First-principles data

Within r²SCAN, a film of Ag3In on AlN(000-1) is found to have an interfacial energy per unit area (γ_int) of 1.76 J m⁻².

a film of W5Si3 on Ge(111) was studied in r²SCAN, where its interfacial energy per unit area (γ_int) equals 1.38 J m⁻².

Within r²SCAN, a film of HfN on 6H-SiC(000-1) is found to have an interfacial energy per unit area (γ_int) of 0.67 J m⁻².

a film of ErSb on β-Ga2O3(001) was studied in r²SCAN, where its interfacial energy per unit area (γ_int) equals -2.85 J m⁻².

Within r²SCAN, Ta2B on AlGaN2(000-1) is found to have an interfacial energy per unit area (γ_int) of 1.56 J m⁻².

a film of Ta3Sb on diamond(001) was studied in r²SCAN, where its interfacial energy per unit area (γ_int) equals 3.90 J m⁻².

Within r²SCAN, a film of AuGa on Ga2AsP(110) is found to have an interfacial energy per unit area (γ_int) of 0.80 J m⁻².

a film of LaSe on 4H-SiC(0001) was studied in r²SCAN, where its interfacial energy per unit area (γ_int) equals 2.06 J m⁻².

Ag3In on diamond(111) was studied in r²SCAN, where its interfacial energy per unit area (γ_int) equals 3.80 J m⁻².

a film of CrP2 on AlN(10-10) was studied in r²SCAN, where its interfacial energy per unit area (γ_int) equals 2.59 J m⁻².

Ni5Ga3 on AlGaN2(10-10) was studied in r²SCAN, where its interfacial energy per unit area (γ_int) equals 1.73 J m⁻².

Sm on CdZnTe2(001) was studied in r²SCAN, where its interfacial energy per unit area (γ_int) equals -2.35 J m⁻².

a film of Mo8P5 on Ge(110) was studied in r²SCAN, where its interfacial energy per unit area (γ_int) equals 1.17 J m⁻².

Within r²SCAN, a film of ScGe on CdTe(001) is found to have an interfacial energy per unit area (γ_int) of 0.15 J m⁻².

a film of Ti5Si3 on 3C-SiC(001) was studied in r²SCAN, where its interfacial energy per unit area (γ_int) equals 2.26 J m⁻².

Within r²SCAN, a film of Ti5Si3 on diamond(111) is found to have an interfacial energy per unit area (γ_int) of 3.23 J m⁻².

Within r²SCAN, a film of TaIr on SiGe(110) is found to have an interfacial energy per unit area (γ_int) of 1.03 J m⁻².

Within r²SCAN, a film of Nb3Au2 on CdS(10-10) is found to have an interfacial energy per unit area (γ_int) of 0.08 J m⁻².

a film of Ni2Ge on 3C-SiC(110) was studied in r²SCAN, where its interfacial energy per unit area (γ_int) equals 2.23 J m⁻².

NiAs on 6H-SiC(000-1) was studied in r²SCAN, where its interfacial energy per unit area (γ_int) equals 1.29 J m⁻².

a film of CuAl2 on Ga2AsSb(001) was studied in r²SCAN, where its interfacial energy per unit area (γ_int) equals 0.71 J m⁻².

NiB on Ge(001) was studied in r²SCAN, where its interfacial energy per unit area (γ_int) equals 0.74 J m⁻².

a film of PdTe on BAs(001) was studied in r²SCAN, where its interfacial energy per unit area (γ_int) equals 0.39 J m⁻².

CuAl2 on AlAs(001) was studied in r²SCAN, where its interfacial energy per unit area (γ_int) equals 0.99 J m⁻².

Within r²SCAN, a film of MgIr2 on AlN(10-10) is found to have an interfacial energy per unit area (γ_int) of 2.12 J m⁻².

Within r²SCAN, a film of IrSn on BAs(110) is found to have an interfacial energy per unit area (γ_int) of 1.15 J m⁻².

a film of Sc3Si5 on Si(001), with As segregation was studied in r²SCAN, where its interfacial energy per unit area (γ_int) equals 0.73 J m⁻².

Within r²SCAN, a film of La2Ni3 on ZnTe(110) is found to have an interfacial energy per unit area (γ_int) of -1.26 J m⁻².

Within r²SCAN, a film of VIr3 on Si(110) is found to have an interfacial energy per unit area (γ_int) of -0.17 J m⁻².

a film of CuAl on AlN(0001) was studied in r²SCAN, where its interfacial energy per unit area (γ_int) equals 1.96 J m⁻².

Within r²SCAN, a film of LaRu2 on CdZnTe2(001) is found to have an interfacial energy per unit area (γ_int) of -0.91 J m⁻².

a film of Nb4N5 on 6H-SiC(0001) was studied in r²SCAN, where its interfacial energy per unit area (γ_int) equals 0.72 J m⁻².